Calculated properties

cubic CoSc2O4 (Fd-3m, no. 227), at T = 300 K | r2SCAN+U | frequency below which heat is carried in 100 nm grains (50%): 106 cm-1 | frequency below which heat is carried in 100 nm grains (90%): 253 cm-1
rhombohedral ScAl2CON (R-3m, no. 166), at T = 300 K | r²SCAN | frequency below which heat is carried in 100 nm grains (50%): 208 cm-1 | frequency below which heat is carried in 100 nm grains (90%): 388 cm-1
rhombohedral CaIn2P2 (R-3m, no. 166), at T = 600 K | r2SCAN+rVV10 | frequency below which heat is carried in 100 nm grains (50%): 61 cm-1 | frequency below which heat is carried in 100 nm grains (90%): 170 cm-1
BaTm2ZnO5 (Pnma), at 300 K | r²SCAN | frequency below which heat is carried in 100 nm grains (50%): 63 cm-1 | frequency below which heat is carried in 100 nm grains (90%): 219 cm-1
alpha-KGdW, at T = 600 K | r²SCAN | frequency below which heat is carried in 100 nm grains (50%): 60 cm-1 | frequency below which heat is carried in 100 nm grains (90%): 640 cm-1
monoclinic CsZn4(BO3)3 (P2/c, no. 13), at T = 600 K | r²SCAN | frequency below which heat is carried in 100 nm grains (50%): 44 cm-1 | frequency below which heat is carried in 100 nm grains (90%): 138 cm-1
cubic La3Au3Sb4 (I-43d, no. 220), at T = 600 K | r2SCAN+rVV10 | frequency below which heat is carried in 100 nm grains (50%): 33 cm-1 | frequency below which heat is carried in 100 nm grains (90%): 68 cm-1
Ga-1212 Sr2EuCu2GaO7, at T = 600 K | r²SCAN | frequency below which heat is carried in 100 nm grains (50%): 71 cm-1 | frequency below which heat is carried in 100 nm grains (90%): 386 cm-1
tetragonal Ba2Sr2As2O (I4/mmm, no. 139), at T = 300 K | r2SCAN+rVV10 | frequency below which heat is carried in 100 nm grains (50%): 53 cm-1 | frequency below which heat is carried in 100 nm grains (90%): 215 cm-1
Sr2YOsO6 (P21/c), at 600 K | r²SCAN | frequency below which heat is carried in 100 nm grains (50%): 62 cm-1 | frequency below which heat is carried in 100 nm grains (90%): 215 cm-1
Sr6CaHf(BO3)6 (R-3), at 300 K | r²SCAN | frequency below which heat is carried in 100 nm grains (50%): 50 cm-1 | frequency below which heat is carried in 100 nm grains (90%): 226 cm-1
triclinic V2Si2O7 (P-1, no. 2), at T = 300 K | r2SCAN+U | frequency below which heat is carried in 100 nm grains (50%): 128 cm-1 | frequency below which heat is carried in 100 nm grains (90%): 377 cm-1
rhombohedral dipotassium magnesium dicarbonate (R-3m, no. 166), at T = 300 K | r²SCAN | frequency below which heat is carried in 100 nm grains (50%): 83 cm-1 | frequency below which heat is carried in 100 nm grains (90%): 221 cm-1
rhombohedral K3Tl3SnO8 (R-3m, no. 166), at T = 300 K | r²SCAN | frequency below which heat is carried in 100 nm grains (50%): 58 cm-1 | frequency below which heat is carried in 100 nm grains (90%): 165 cm-1
tetragonal ordered Hg0.5Zn0.5Se (I-42d, no. 122), at T = 300 K | r2SCAN+rVV10 | frequency below which heat is carried in 100 nm grains (50%): 46 cm-1 | frequency below which heat is carried in 100 nm grains (90%): 112 cm-1
ZnMnTi(PO4)3 (Cc), at 300 K | r2SCAN+U | frequency below which heat is carried in 100 nm grains (50%): 123 cm-1 | frequency below which heat is carried in 100 nm grains (90%): 435 cm-1